First-principles data

Q: What does DFT-PBEsol give for hexagonal manganese germanide Mn3Ge [P6_3/mmc, hexagonal]?
A: The unit cell volume (8 atoms) is 91.99 Å³ and the volume per atom is 11.50 Å³.

Q: What does DFT (r2SCAN) give for cubic Sc-Ag-Ga compound ScAg2Ga [F-43m, cubic]?
A: The unit cell volume (Z = 4) is 283.0 Å³.

Task: estimate the DFT (r2SCAN) result for orthorhombic Na2GeS3 [Cmc2_1, orthorhombic].
Answer: unit cell volume 595.7 Å³, number of atoms in the cell 24 and volume per atom 24.82 Å³

Q: What does DFT (r2SCAN) give for tetragonal Fe-Ga-In compound FeGa4In [I4/mcm, tetragonal]?
A: The unit cell volume is 423.6 Å³ and the number of formula units Z is 4.

Task: estimate the MACE-MPA-0 (machine-learned potential) result for monoclinic ordered In0.4Ga0.2Al0.4P [Cm, monoclinic].
Answer: unit cell volume (20 atoms) 459.8 Å³

Q: What does DFT (r2SCAN) give for scheelite-type KIO4?
A: The unit cell volume is 411.8 Å³ and the number of atoms in the cell is 24.

Task: estimate the r2SCAN+rVV10 result for rhombohedral TlSbTe2 [R-3m, rhombohedral].
Answer: unit cell volume (hexagonal axes) 401.4 Å³ and number of atoms in the cell 12

Q: What does rev-vdW-DF2 give for Mg2CdGeO4 [P4mm]?
A: The unit cell volume is 103.4 Å³ and the number of atoms in the cell is 8.

Q: What does r2SCAN+rVV10 give for rhombohedral PbBi2Po2S2 [R-3m, rhombohedral]?
A: The unit cell volume (hexagonal axes) is 652.1 Å³ and the number of formula units Z is 3.

Q: What does r2SCAN+U give for Na2CePuBr8 [P2/m]?
A: The unit cell volume (Z = 1) is 416.4 Å³.

Task: estimate the rVV10 result for Th3N4 [R-3m].
Answer: unit cell volume (hexagonal axes, 21 atoms) 368.1 Å³

Q: What does PET-OMat-S (machine-learned potential) give for La2FeAl3 [R-3m]?
A: The unit cell volume (hexagonal axes) is 381.9 Å³ and the number of formula units Z is 3.

Q: What does r2SCAN+U+rVV10 give for rhombohedral titanium tin oxide TiSnO2 [R-3m, rhombohedral]?
A: The unit cell volume (hexagonal axes) is 169.4 Å³, the number of formula units Z is 3 and the volume per atom is 14.12 Å³.

Q: What does PBE+D3 give for monoclinic barium calcium magnesium phosphide BaCaMg4P4 [P2/m, monoclinic]?
A: The unit cell volume is 231.0 Å³, the number of formula units Z is 1 and the volume per atom is 23.10 Å³.

Q: What does r2SCAN+rVV10 give for tetragonal mercury zinc selenide Hg3ZnSe4 [I-42m, tetragonal]?
A: The unit cell volume is 434.6 Å³, the number of formula units Z is 2 and the volume per atom is 27.16 Å³.

Q: What does LAK give for CrMo3 [Fm-3m]?
A: The unit cell volume (Z = 4) is 244.2 Å³.